DFT results

crystal, symmetry, theory, cell volume per atom [A^3/atom]
MgLi2SnSe4, "I-4, No. 82", DFT-PBEsol, 25.4